Computed values

Q: What does r²SCAN+rVV10 give for orthorhombic BaFeO4 (barium ferrate(VI)) in Pnma, orthorhombic?
A: The volume of the conventional unit cell is 355.9 Å³, the number of atoms in the cell is 24 and the volume per atom is 14.83 Å³.